Calculations on Sr₂GaIrO₆ (P2₁/c, #14) with r²SCAN yield a mean Bader basin volume (Sr) of 15.3 Å³, a mean Bader basin volume (Ga) of 6.7 Å³, a mean Bader basin volume (Ir) of 10.9 Å³ and a mean Bader basin volume (O) of 11.9 Å³.

Calculations on Al3In3P2As3Sb (Pmm2) with CAM-B3LYP (remark: doubtful: it includes the strain energy of another functional's geometry) yield an energy of mixing from In6P2As3Sb and Al6P2As3Sb in the Pmm2 structure of 14.93 meV/atom.

Calculations on the (11-21) surface of Fe3C (P6322) with r²SCAN yield a surface energy of 2.2 J/m2.

With r2SCAN+rVV10, we obtain for C₁₁H₁₃Cl₂N₃O₈ (P2₁, #4) an energy above hull of 630 meV/atom, a cohesive energy of 4.33 eV/atom and a density of 1.74 g/cm³.

Calculations on a (010) slab of Pb₂HgS₂I₂ (C2/m, #12) (8.9 Å thin film) with HSE06 yield a calculated smallest direct gap of 3.143 eV.

Calculations on Ag₃BO₃ (R3̄c, #167) with r²SCAN yield a vibrational free energy (50 K) of 67 meV/atom, a vibrational free energy (100 K) of 62 meV/atom, a vibrational free energy (200 K) of 43 meV/atom, a vibrational free energy (298 K) of 16 meV/atom, a vibrational free energy (600 K) of -101 meV/atom and a vibrational free energy (1000 K) of -311 meV/atom.

With r²SCAN, we obtain for La₂Ru₃B₅ (C2, #5) a plasma frequency of 1.99 eV, a rms Fermi velocity of 2.03 ×10⁵ m/s, a resistivity times mean free path of 30.6 ×10⁻¹⁶ Ω m², a lowest plasma frequency of 1.24 eV, a highest plasma frequency of 2.66 eV and a resistivity times mean free path along best axis of 21.2 ×10⁻¹⁶ Ω m².

With r2SCAN+U, we obtain for GaCrSbO6 (P42nm) a hole mass (in the ab plane) of 6.7 m_e and a hole mass (along c) of 10 m_e.